Calculated properties

* Zn2PdO4 (Imma): hybrid DFT (HSE06) calculated band gap 1.5 eV